First-principles data

trigonal hafnium molybdenum nitride (HfMoN) (space group P3m1) / DFT (r2SCAN) / Debye temperature derived from elastic moduli 457.1 K
rhombohedral MgGeO2 (space group R-3m) / DFT-PBEsol / Debye temperature derived from elastic moduli 543.3 K
trigonal intermetallic NiCuRu (space group P3m1) / DFT-PBEsol / Debye temperature derived from elastic moduli 461.7 K
hcp Ru / DFT-PBEsol / Debye temperature derived from elastic moduli 575.2 K [experiment: Debye temperature 600 K (hexagonal, approximate)]
tetragonal yttrium scandium nitride (YSc2N3) (space group I4/mmm) / DFT (r2SCAN) / Debye temperature derived from elastic moduli 776.5 K
tetragonal zinc cadmium telluride (ZnCdTe2) (space group P-4m2) / DFT-PBEsol / Debye temperature derived from elastic moduli 187.4 K
MgPb3Se4 (space group Pm-3m) / PET-OMAD-S (machine-learned potential) / Debye temperature derived from elastic moduli 205.4 K
cubic intermetallic Mo3Ag (space group Pm-3m) / DFT-PBEsol / Debye temperature derived from elastic moduli 404.8 K